Simulation summary

- 1L-HfSeS/1L-PtSeTe: r2SCAN+rVV10 with HSE06 band edges (remark: unreliable, as it has next to no gap; this method failed a lab check: barrier for holes) valence band lineup (PtSeTe measured from HfSeS) 1.20 eV
- 1L-BiI$_{3}$/1L-WSe$_{2}$: r2SCAN+rVV10 with HSE06 band edges (remark: this method failed a lab check: barrier for holes) valence band lineup (WSe$_{2}$ measured from BiI$_{3}$) 1.57 eV